Task: estimate the DFT-r2SCAN result for WPtCu (space group P4/nmm).
Answer: volume-normalised absorption cross-section of a small spherical particle in water over 400–700 nm 11 μm²/μm³ and volume-normalised absorption cross-section of a small spherical particle in water over 700–1350 nm 3.3 μm²/μm³

Q: What does DFT-r2SCAN give for intermetallic Fe2Pt (space group Fd-3m)?
A: The volume-normalised absorption cross-section of a small spherical particle in water over 400–700 nm is 11 μm²/μm³ and the volume-normalised absorption cross-section of a small spherical particle in water over 700–1350 nm is 5.4 μm²/μm³.

Task: estimate the DFT-r2SCAN result for intermetallic ScTi3Pd12 (space group P4/mmm).
Answer: volume-normalised absorption cross-section of a small spherical particle in water over 400–700 nm 8.1 μm²/μm³ and volume-normalised absorption cross-section of a small spherical particle in water over 700–1350 nm 1.7 μm²/μm³

Q: What does DFT-r2SCAN give for V4WRu (space group Cmmm)?
A: The volume-normalised absorption cross-section of a small spherical particle in water over 400–700 nm is 8.9 μm²/μm³ and the volume-normalised absorption cross-section of a small spherical particle in water over 700–1350 nm is 3.5 μm²/μm³.

Q: What does DFT-r2SCAN give for Mg2Al (space group Cmcm)?
A: The volume-normalised absorption cross-section of a small spherical particle in water over 400–700 nm is 4.9 μm²/μm³ and the volume-normalised absorption cross-section of a small spherical particle in water over 700–1350 nm is 1.4 μm²/μm³.

Task: estimate the DFT-r2SCAN result for intermetallic V4CrCo (space group P4/mmm).
Answer: volume-normalised absorption cross-section of a small spherical particle in water over 400–700 nm 9.1 μm²/μm³ and volume-normalised absorption cross-section of a small spherical particle in water over 700–1350 nm 3.8 μm²/μm³

Task: estimate the DFT-r2SCAN result for Mn4CoRu (space group Cmmm).
Answer: volume-normalised absorption cross-section of a small spherical particle in water over 400–700 nm 9.7 μm²/μm³ and volume-normalised absorption cross-section of a small spherical particle in water over 700–1350 nm 3.5 μm²/μm³

Task: estimate the r2SCAN+U result for the ytterbium iron oxide YbFe2O4 (space group C2/m).
Answer: volume-normalised absorption cross-section of a small spherical particle in water over 400–700 nm 4.0 μm²/μm³ and volume-normalised absorption cross-section of a small spherical particle in water over 700–1350 nm 7.1 μm²/μm³